| crystal | space group | system | functional | result |
|---|---|---|---|---|
| palmierite-type barium phosphate | - | barium vacancy defect (v_Ba), Wyckoff 6c, x = 0, y = 0, z = 0.21 | r2SCAN with HSE06 band edges | (1−/2−) defect level above the top of the valence band 1.62 eV; (1−/2−) defect level below the bottom of the conduction band 5.38 eV |
| Au₄MnHf | P4/mmm, tetragonal | at a pressure of 8 GPa | HSE06 | min. optical phonon freq. at Γ (imag. as negative) 68.49 cm⁻¹ |
| Hg₂Ge₂AsP₃ | C2, monoclinic | arsenic vacancy defect (v_As), in the growth limit that most favours this defect | r2SCAN with HSE06 band edges | formation energy (charge +3, Fermi level at VBM) 1.94 eV; formation energy (charge 0, Fermi level at VBM) 1.63 eV; formation energy (charge -1, Fermi level at VBM) 1.64 eV |
| Bi₂Ag₄O₅ | Pnna, orthorhombic | - | r²SCAN | B/G 2.28; longitudinal elastic wave velocity (vl) 2.79 km/s; shear wave velocity 1.47 km/s; mean sound speed 1.64 km/s; ΘD 192 K; κL,min 0.49 W/m-K |